Simulation summary

Cu3TiTe2S2 (space group Cmm2); DFT (r2SCAN); unit cell volume (Z = 2): 365.9 Å³
ZrMn2Co2Cu (space group Imm2); DFT-PBEsol (remark: not the ground state); volume of the conventional unit cell (12 atoms): 148.7 Å³
Y2ScCu3 (space group P4/mmm); PET-OMAD-S (machine-learned potential); unit cell volume: 113.0 Å³; number of atoms in the cell: 6
V6O7 (space group R-3); DFT (r2SCAN); unit cell volume (hexagonal axes): 391.2 Å³; number of formula units Z: 3